Simulation summary

When Si_La–Zr_La in hexagonal La2O3 [P-3m1, no. 164] is calculated with HSE06 (remark: the host may rearrange around Si_La–Zr_La(-2)), the total magnetic moment in charge state -2 is 0 Bohr magnetons.
We ran HSE06 on Al on Si's site next to Hf on Si's site in β-Si3N4 [P63/m] (remark: some electrons of Al_Si–Hf_Si(-3) may be the host's own) and found that its total magnetic moment in charge state -3 is 0 Bohr magnetons.
When C_O–H_i in bixbyite In2O3 [Ia-3, no. 206] is calculated with HSE06 (remark: the host may rearrange around C_O–H_i(+5); C_O–H_i(+5) may not be converged), the total magnetic moment in charge state +5 is 0 Bohr magnetons.
When a Na_i center in Si is calculated with HSE06, the total magnetic moment in charge state +1 is 0 Bohr magnetons.
We ran HSE06 on In_Ga–Si_Ga in GaN and found that its total magnetic moment in charge state +1 is 0 Bohr magnetons.
When Al_Zr–Sr_Zr in monoclinic ZrO2 [P2_1/c, no. 14] is calculated with HSE06, the total magnetic moment in charge state -3 is 0 Bohr magnetons.
We ran HSE06 on Be_Ga–Si_Sb in GaSb and found that its total magnetic moment in charge state -2 is 0 Bohr magnetons.
We ran HSE06 on S_O–F_i in baddeleyite-type HfO2 (remark: S_O–F_i(+3) can rearrange into a lower defect; S_O–F_i can rearrange into a lower defect; the host may rearrange around S_O–F_i(+3)) and found that its total magnetic moment in charge state +3 is 0 Bohr magnetons.